Simulation summary

UOTe (P4/nmm) by r2SCAN+rVV10 => largest atomic magnetic moment 1.77 Bohr magnetons, saturation magnetic polarisation Js 0.39 T, absolute spin polarisation at the Fermi level 59 %, energetic preference for ferromagnetism over the lowest-lying alternative ordering 5 meV per magnetic atom [experimental value: ordered moment 2.7 μB (for U, 78 K)]
ScHf2Hg2 (I4/mmm) by r2SCAN => largest atomic magnetic moment 0.21 Bohr magnetons, saturation magnetic polarisation Js 0.03 T, absolute spin polarisation at the Fermi level 37 %, energetic preference for ferromagnetism over the lowest-lying alternative ordering 0.0 meV per magnetic atom